Computed values

Task: estimate the HSE06 result for Ag2HgSiS3Te in Cm.
Answer: calculated smallest direct gap 1.394 eV

Task: estimate the MGGAC result for Sr₂ZnO₂Br₂ in C2/m, No. 12 ((100) plane strained biaxially by +0.5%).
Answer: calculated smallest direct gap 4.940 eV